Simulation summary

HfTiCoSi₂ [I4̄m2]; DFT-r2SCAN (remark: doubtful); unit cell volume (10 atoms): 159.7 Å³